Compound  Space group  System  Method  Remark  Result  experimental value
r-boron nitride  -  2D form, 2 layers  HSE06@PBE  doubtful  E_vac − E_VBM 6.5 eV  -
CaMgGeO4  Pnma, no. 62  -  r2SCAN+rVV10  -  calculated energy band gap 4.4 eV  -
c-boron arsenide  -  at 5 GPa  HSE06  -  calculated min. direct gap 4.184 eV  BAs (F-43m) at ambient pressure: smallest direct gap = 4.12 eV (298 K, ellipsometry)
RbAuTe  Cmcm, no. 63  -  G0W0 from r2SCAN (with r2SCAN's spin-orbit coupling added)  -  calculated minimum direct band gap (G0W0+SOC) 3.39 eV; calculated E_g,dir − E_g (G0W0+SOC) 0.33 eV  -
Sr2Cd2P2Te  R-3m, no. 166  -  r2SCAN  -  electronic part of the relative permittivity at the r²SCAN level 8.19  -
In3Ta3O6(BO3)2  P31m, no. 157  -  r2SCAN  -  density 6.80 g/cc; E_coh per atom 6.31 eV/atom  -
ScNi3  P63/mmc, no. 194  H interstitial  r2SCAN  -  single-atom hydrogen binding energy in the host 0.01 eV; partial atomic volume of a single added H atom 3.0 Å^3; Δμ_tot of the cell upon incorporation of a single H atom -0.65 Bohr magnetons  -
CuAu-type InGaP2  -  -2% biaxial strain in the (001) plane  GW (G0W0 from PBE)  -  calculated min. direct gap 1.714 eV  unstrained Ga0.5In0.5P (alloy, F-43m): band gap = 1.9 eV (298 K, direct, random alloy (disordered Ga/In))
zinc-blende indium(III) phosphide  F-43m, no. 216  -1.5% uniaxial strain along [111], other dimensions held  GW (G0W0 from PBE)  -  calculated min. direct gap 1.324 eV  InP (F-43m): band gap = 1.3 eV (p-type)
CsNa2Sb  Fm-3m, no. 225  -  AFQMC on cohesion (against r2SCAN)  -  change in cohesive energy on going from DFT to auxiliary-field QMC 0.10 eV/atom  -
TaNb3  Fm-3m  -  PBEsol  -  atomic volume 18 Å³/atom  -
SiFBr2(CH3)  -  -  VASP (PBE-MBD)  -  lattice energy of the crystal (U_L) 44.6 kJ/mol  -
MoB3 (molybdenum triboride)  P-6m2, no. 187  -  PBEsol  -  density 6.20 g/cc; electronic DOS g(E_F) 0.29 per eV per atom  -
SrCa2Pd  Cmcm, no. 63  wavelength: 532, thickness: 10  PBEsol  -  minimum plasma frequency over polarization directions 2.14 eV; median-to-maximum ratio of the plasma frequencies along the three principal axes 0.92; R at 532 nm 61 %; Q_LSP (−ε′/ε″) at 532 nm 1.02; L* colour parameter 83; a* value -4  -
solid solution of 20 mol% CuBr in CuI, Zn-doped at a level of 10^15 cm⁻³, after growth at 260 °C with anion share 0.92  -  -  VASP (PBEsol with hybrid band edges)  -  decimal logarithm of the hole number density per cubic centimetre 18.82; log10 of the compensating charge concentration in cm⁻³ 17.46  -
ReF4 (rhenium tetrafluoride)  P-1, no. 2  -  r2SCAN  -  density 5.90 g/cc; E_coh per atom 4.43 eV/atom  ReF4 (tetragonal): density = 7.49 g/cm³ (298 K)